Compound, Space group, System, Theory, Remark, Result
GaSiAs(010) surface, Imm2, -, the study of adsorption in HSE06 (starting from r2SCAN's structures), -, adsorption energy E_ads of O at the HSE06 level 1.34 eV; adsorption energy E_ads of S at the HSE06 level 0.08 eV; oxygen adsorption energy minus sulfur adsorption energy with the HSE06 hybrid functional 1.27 eV
Ta5Nb2W5(001) surface, C2/m, slab: large, the study of adsorption in HSE06 (starting from r2SCAN's structures), on one of two sides that nearly tie, adsorption energy E_ads of O at the HSE06 level -2.194 eV